First-principles data

Task: estimate the DFT (r2SCAN) result for AlNiLa₃ [P4₂/mnm].
Answer: E above hull 63 meV per atom, cohesion energy 4.27 eV/atom, total density of states (TDOS) at EF 0.82 per eV per atom, unrenormalised electronic heat capacity coefficient 9.60 mJ/(mol K²) and mass per unit volume 6.13 g/cm³

Task: estimate the DFT (r2SCAN) result for Mg₄Sb₂N [I4/mmm].
Answer: E above hull 80 meV per atom, cohesion energy 2.97 eV/atom, total density of states (TDOS) at EF 0.41 per eV per atom, unrenormalised electronic heat capacity coefficient 6.72 mJ/(mol K²), mass per unit volume 4.35 g/cm³ and SOC-corrected formation energy -0.587 eV/atom

Q: What does DFT (r2SCAN) give for CdFe₁₃Pr₆ [I4/mcm]?
A: The E above hull is 37 meV per atom, the total density of states (TDOS) at EF is 0.79 per eV per atom, the unrenormalised electronic heat capacity coefficient is 37.4 mJ/(mol K²), the mass per unit volume is 7.09 g/cm³ and the non-4f contribution to the total magnetic moment is 30.65 μB per formula unit.

Task: estimate the r²SCAN+rVV10 result for Y2PdSb2 [P63mc].
Answer: E above hull 42 meV per atom, cohesion energy 5.01 eV/atom, total density of states (TDOS) at EF 0.09 per eV per atom, unrenormalised electronic heat capacity coefficient 1.00 mJ/(mol K²), mass per unit volume 6.95 g/cm³ and SOC-corrected formation energy -1.262 eV/atom

Q: What does DFT (r2SCAN) give for Pt₂Pd₂IrFe₂ [C2/m]?
A: The E above hull is 93 meV per atom, the cohesion energy is 5.28 eV/atom, the total density of states (TDOS) at EF is 0.65 per eV per atom, the unrenormalised electronic heat capacity coefficient is 10.78 mJ/(mol K²), the mass per unit volume is 14.98 g/cm³ and the SOC-corrected formation energy is -0.124 eV/atom.

Q: What does DFT (r2SCAN) give for Ca5Cu3 [I4/mcm]?
A: The E above hull is 31 meV per atom, the cohesion energy is 2.82 eV/atom, the total density of states (TDOS) at EF is 0.58 per eV per atom, the unrenormalised electronic heat capacity coefficient is 10.88 mJ/(mol K²) and the mass per unit volume is 3.01 g/cm³.

Q: What does DFT (r2SCAN) give for Ti3WC4 [I4/mmm]?
A: The E above hull is 15 meV per atom, the cohesion energy is 7.35 eV/atom, the total density of states (TDOS) at EF is 0.27 per eV per atom, the unrenormalised electronic heat capacity coefficient is 5.12 mJ/(mol K²), the mass per unit volume is 7.71 g/cm³ and the SOC-corrected formation energy is -0.784 eV/atom.

Task: estimate the DFT (r2SCAN) result for Sn₂Ag₂Ca₂Sr [R3̄m].
Answer: E above hull 30 meV per atom, cohesion energy 3.17 eV/atom, total density of states (TDOS) at EF 0.13 per eV per atom, unrenormalised electronic heat capacity coefficient 2.17 mJ/(mol K²), mass per unit volume 5.15 g/cm³ and SOC-corrected formation energy -0.569 eV/atom

Q: What does DFT (r2SCAN) give for Mn₃B₄ [Immm]?
A: The E above hull is 20 meV per atom, the cohesion energy is 5.31 eV/atom, the total density of states (TDOS) at EF is 0.26 per eV per atom, the unrenormalised electronic heat capacity coefficient is 4.27 mJ/(mol K²) and the mass per unit volume is 6.07 g/cm³.
Measurements on it find a density of 6.12 g/cm³.

Task: estimate the DFT (r2SCAN) result for Zn₂Ag₃Pd₄ [C2/m].
Answer: E above hull 93 meV per atom, cohesion energy 3.36 eV/atom, total density of states (TDOS) at EF 0.30 per eV per atom, unrenormalised electronic heat capacity coefficient 6.30 mJ/(mol K²) and mass per unit volume 10.6 g/cm³

Task: estimate the DFT (r2SCAN) result for LaGe₃ [Cmcm].
Answer: E above hull 79 meV per atom, cohesion energy 4.39 eV/atom, total density of states (TDOS) at EF 0.33 per eV per atom, unrenormalised electronic heat capacity coefficient 3.12 mJ/(mol K²) and mass per unit volume 6.37 g/cm³

Q: What does DFT (r2SCAN) give for TlPr [Pm3̄m] (remark: 4f levels left out)?
A: The E above hull is 0.0 meV per atom, the total density of states (TDOS) at EF is 0.61 per eV per atom, the unrenormalised electronic heat capacity coefficient is 2.88 mJ/(mol K²), the mass per unit volume is 9.54 g/cm³ and the SOC-corrected formation energy is -0.550 eV/atom.

Q: What does DFT (r2SCAN) give for Cu₃Zr [Pmmn]?
A: The E above hull is 45 meV per atom, the cohesion energy is 4.48 eV/atom, the total density of states (TDOS) at EF is 0.57 per eV per atom, the unrenormalised electronic heat capacity coefficient is 5.40 mJ/(mol K²) and the mass per unit volume is 8.25 g/cm³.

Q: What does DFT (r2SCAN) give for AlMn₆V₅ [Immm]?
A: The E above hull is 0.0 meV per atom, the cohesion energy is 4.14 eV/atom, the total density of states (TDOS) at EF is 0.45 per eV per atom, the unrenormalised electronic heat capacity coefficient is 12.8 mJ/(mol K²) and the mass per unit volume is 6.35 g/cm³.

Task: estimate the DFT (r2SCAN) result for Ta4NbMo3 [Pmmm].
Answer: E above hull 23 meV per atom, cohesion energy 7.03 eV/atom, total density of states (TDOS) at EF 0.92 per eV per atom, unrenormalised electronic heat capacity coefficient 17.44 mJ/(mol K²), mass per unit volume 13.52 g/cm³ and SOC-corrected formation energy -0.145 eV/atom

Q: What does DFT (r2SCAN) give for Sc₅O₇ [C2/m]?
A: The E above hull is 57 meV per atom, the cohesion energy is 7.03 eV/atom, the total density of states (TDOS) at EF is 0.12 per eV per atom, the unrenormalised electronic heat capacity coefficient is 3.4 mJ/(mol K²) and the mass per unit volume is 4.27 g/cm³.